Simulation summary

Calculations on monoclinic Ca₅P₈ in No. 12 with DFT-r2SCAN yield a calculated electronic band gap of 1.4 eV.
With r2SCAN+rVV10, we obtain for hexagonal niobium gallium carbide (101̄0) on top of cubic cadmium telluride (110) a minimum atom–atom distance between film and substrate of 2.60 angstrom and an interfacial dipole of -0.10 eV.
With r2SCAN with HSE06 band edges, we obtain for Cl_{O} in monoclinic La₂Si₂O₇ in No. 12 (Wyckoff position 8j (0.23, 0.14, 0.23)) a full width at half maximum of the emission band at room temperature for hole capture at charge -1 of 0.77 eV.
Calculations on tetragonal Sr₂Pd₃CuAl₄ in No. 115 with DFT-r2SCAN yield a size of the Cu NMR quadrupolar coupling CQ of 19.7 MHz and a highest nuclear quadrupole resonance frequency of copper of 9.83 MHz.
With r2SCAN+rVV10, we obtain for Ba4Au2Bi5 in P2/m a D(EF) with spin-orbit interaction of 0.37 per eV per atom.
With DFT-HSE06, we obtain for monoclinic CoSc₉Ga₂Ta₃Nb₉O₄₈ in No. 3 a calculated electronic band gap of 4.1 eV.
Calculations on monoclinic BaSr₄N₂S₂ in No. 12 with PBEsol+D3 yield an E_f of -1.5 eV per atom.
With r2SCAN+rVV10, we obtain for hexagonal BaAs in No. 187 an energy separation between the two highest valence bands of 0.00 eV.